First-principles data

formula  space group  theory  bulk modulus [GPa]
YAg2Al  Fm-3m  PBEsol  95